| formula | symmetry | theory | result |
|---|---|---|---|
| LaPdPb | P-62m | r²SCAN | crystallographic density Dx 10.00 g/cm³; formation energy with respect to competing phases -59 meV per atom; energy of cohesion 4.48 eV per atom; density of states at the Fermi level 0.31 per eV per atom |
| Na2BrCl | P4/mmm | HSE06@PBE | theoretical E_gap 5.81 eV |